Simulation summary

Formula & Space group & Functional & Volume [Å³ per atom] \\
\hline
ScMg5Pt6Sn3 & P3m1 & PBE & 20 \\